Calculated properties

compound & symmetry & functional & energy separation between the two highest valence bands [eV] \\
\hline
LiTlCrO4 & P63 & r²SCAN & 0.09 \\